Computed values

At the r2SCAN level, Ga₂BaSb₂O₇ (space group R32) shows a formation energy per atom of -2.03 eV atom⁻¹.
According to r²SCAN-L, ordered Sn₀.₃₇₅Ge₀.₆₂₅Te (space group Cm) (remark: doubtful: it includes the strain energy of another functional's geometry) has a formation energy per atom of -0.10 eV atom⁻¹.
At the r2SCAN level, In₂Y₅Si₂ (space group Cmce) shows a formation energy per atom of -0.69 eV atom⁻¹.
At the r2SCAN level, SnCa₃F₂ (space group Cmcm) shows a formation energy per atom of -2.50 eV atom⁻¹.
According to r2SCAN, Ru₆MnTi₅ (space group Immm) has a formation energy per atom of -0.71 eV atom⁻¹.
At the r2SCAN level, ordered Rb₁.₅Na₀.₅AgH₃ (space group P3̄m1) shows a formation energy per atom of -0.15 eV atom⁻¹.
At the r2SCAN level, 6-manganese tetraphosphide shows a formation energy per atom of -0.35 eV atom⁻¹.
According to r²SCAN+D4, V₄Ba₂Te₃O₁₈ (space group C2/c) has a formation energy per atom of -2.30 eV atom⁻¹.
At the r2SCAN level, Mg₂SbSe (space group R3̄m) shows a formation energy per atom of -0.84 eV atom⁻¹.
At the r2SCAN level, a configurationally random alloy of Y₀.₅La₁.₅BiO₂ (space group I4/mmm) shows a formation energy per atom of -2.93 eV atom⁻¹.
At the r2SCAN level, BiHf₆Mg₂₉N₄ (space group P3m1) shows a formation energy per atom of -0.38 eV atom⁻¹.
According to r²SCAN+D3(BJ), C₁₀H₁₀CuN₂S₈ (space group P1̄) has a formation energy per atom of -0.03 eV atom⁻¹.
At the r2SCAN level, RhNb15N16 (space group Fmm2) (no spin) shows a formation energy per atom of -1.18 eV atom⁻¹.
At the r2SCAN level, ZnPtY (space group Cmcm) shows a formation energy per atom of -1.01 eV atom⁻¹.
At the LDA level, Zn₂BaSi₂ (space group P3̄m1) shows a formation energy per atom of -0.08 eV atom⁻¹.
Experimentally, YB4 (P4/mbm) has a formation enthalpy of -261.7 kJ/mol (UB4 type, 298 K, reaction calorimetry with Pt). At the LAK level, yttrium tetraboride (space group P4/mbm) shows a formation energy per atom of -0.61 eV atom⁻¹.